Calculated properties

Ti3Al2B4N3 (space group P-3m1) was studied in GGA-PBE, where its cell volume (12 atoms) equals 104.9 Å³ and its volume per atom equals 8.740 Å³.
Na5MnF8 (space group C2/m) was studied in PBE+U, where its unit-cell volume equals 418.9 Å³ and its number of atoms in the cell equals 28.
Within r²SCAN, V8NbZr3 (space group R3m, rhombohedral) is found to have a unit-cell volume (hexagonal axes) of 593.3 Å³ and a number of formula units Z of 3.
MgTaRuCu (space group P4222) was studied in PET-OMAD-S (machine-learned potential), where its volume of the unit cell (Z = 4) equals 239.9 Å³.